With DFT (r2SCAN), we obtain for tetragonal BaBe2P2 (space group #139) a unit cell volume (10 atoms) of 181.0 Å³.

Calculations on orthorhombic TaNb5AsSb5 (space group #44) with DFT (r2SCAN) yield a conventional cell volume (24 atoms) of 496.4 Å³.